Calculated properties

Crystal; Symmetry; Theory; Result
tetragonal AlInPSb; P-4m2, tetragonal; PBE0; "unit cell volume 216.9 Å³; number of atoms in the cell 8"
tetragonal Zn2RhSc; I4/mmm, tetragonal; LDA; "volume of the conventional unit cell 114.2 Å³; number of atoms in the cell 8"
PtNiAl2; I4/mmm; SevenNet-0 (machine-learned potential); "unit cell volume (Z = 4) 214.8 Å³; volume per atom 13.42 Å³"
hexagonal PbSc2ZnO6; P-6m2, hexagonal; GGA-PBE; "unit-cell volume (Z = 1) 129.6 Å³; volume per atom 12.96 Å³"
monoclinic Pb2LiNaS3; Cm, monoclinic; PET-MAD-S 1.6 (machine-learned potential); unit-cell volume (14 atoms) 368.0 Å³
CuNbO3; C2/m; r2SCAN+U; "unit cell volume 550.0 Å³; number of formula units Z 8; volume per atom 13.75 Å³"
orthorhombic WSb2O8; Cmcm, orthorhombic; r2SCAN+rVV10; volume of the unit cell (Z = 4) 596.6 Å³
orthorhombic Ba3SnO6; Cmmm, orthorhombic; HSE; "unit cell volume 332.6 Å³; number of atoms in the cell 20; volume per atom 16.63 Å³"
rhombohedral Fe9ZrMg2; R-3m, rhombohedral; r²SCAN; volume of the conventional unit cell (hexagonal axes, Z = 3) 507.2 Å³
orthorhombic CaNaClBr2; Cmcm, orthorhombic; PET-OMat-S (machine-learned potential); "cell volume 578.4 Å³; number of formula units Z 4"
tetragonal BeLiAs; P4/nmm, tetragonal; WC; "unit cell volume (Z = 2) 85.42 Å³; volume per atom 14.24 Å³"
monoclinic NbLaO4; -; GGA-PBE; "unit-cell volume 346.6 Å³; number of atoms in the cell 24; volume per atom 14.44 Å³"
LaSe2; C2/m; LDA; "unit cell volume 333.3 Å³; number of atoms in the cell 12"
orthorhombic Al3YN4; Cmmm, orthorhombic; GGA-PBE; "conventional cell volume 162.4 Å³; number of atoms in the cell 16"
Bi3AsTe6; R3m; LDA; cell volume V (hexagonal axes, 30 atoms) 944.3 Å³
rhombohedral V2AgKF12; R-3, rhombohedral; r²SCAN; "unit cell volume (hexagonal axes) 637.9 Å³; number of formula units Z 3"
orthorhombic TlKBr4; P212121, orthorhombic; r2SCAN+rVV10; "volume of the unit cell (24 atoms) 792.2 Å³; volume per atom 33.01 Å³"
rhombohedral ZnOs3Ta2Zr2; R-3m, rhombohedral; r²SCAN; volume of the conventional unit cell (hexagonal axes, Z = 3) 408.2 Å³
Co4Fe5Ge3O16; Cm; r2SCAN+U; cell volume (Z = 2) 600.3 Å³
trigonal Al2Zn2CaGe2; P-3m1, trigonal; r²SCAN; "volume of the unit cell (14 atoms) 286.3 Å³; volume per atom 20.45 Å³"
K3TaSeTe3; R3m; r²SCAN; "cell volume V (hexagonal axes) 915.0 Å³; number of atoms in the cell 24"
cubic RuWGe2; Fm-3m, cubic; GGA-PBEsol; cell volume V (Z = 4) 228.3 Å³
tetragonal MgCuPb2O4; P4/mmm, tetragonal; r²SCAN; "volume of the unit cell 128.4 Å³; number of atoms in the cell 8"
trigonal Ga3N2P; P3m1, trigonal; GGA-PBEsol; cell volume (12 atoms) 167.8 Å³